Computed values

We ran r2SCAN+rVV10 on C3N (space group Cmmm) and found that its mean Bader charge (C) is 0.00 e and its mean Bader charge (N) is -0.01 e.